## C7H9Cl4Hg2NO (P-1)
r2SCAN+rVV10 results
compression modulus: 16 GPa

## Ag4Au4Sn (I4/mmm, tetragonal)
DFT-r2SCAN results
compression modulus: 116 GPa